## Al2AsSb [P-4m2]
LDA results
cell volume: 101.1 Å³
number of formula units Z: 1

## GeMnV [Pnma]
r2SCAN results
cell volume (12 atoms): 171.0 Å³
volume per atom: 14.25 Å³

## YTe3 [Cmcm]
r2SCAN+rVV10 results
cell volume (Z = 4): 479.8 Å³

## Co3Mn2Ni3 [P-4m2]
PET-OMat-S (machine-learned potential) results
cell volume: 89.02 Å³
number of atoms in the cell: 8

## IP21Rb4 [Cmcm]
r2SCAN+rVV10 results
cell volume (104 atoms): 2848 Å³

## Ca2CrO6Sb [C2/m]
r2SCAN results
cell volume (20 atoms): 231.6 Å³

## GeRb2S3 [C2/m]
r2SCAN+rVV10 results
cell volume: 719.0 Å³
number of formula units Z: 4

## B2F7Tl [C2]
r2SCAN0 results
cell volume: 293.6 Å³
number of atoms in the cell: 20